DFT results

## NbThC2 (Pnma, #62)
PBEsol with the coupling to phonons results
Sommerfeld coefficient γ: 4.20 mJ/(mol K²)

## In3Co (P42/mnm, #136)
PBEsol with the coupling to phonons results
Sommerfeld coefficient γ: 2.58 mJ/(mol K²)

## Ta4N5 (I4/m, #87)
PBEsol with the coupling to phonons results
Sommerfeld coefficient γ: 5.92 mJ/(mol K²)